DFT results

compound & method & remark & calculated gap without tail states [eV] \\
\hline
amorphous As₁₉Ge₂₄Se₃₄.₃Si₁₃Te₉.₇ & DFT-HSE06 & a learned potential made the glass & 1.833 \\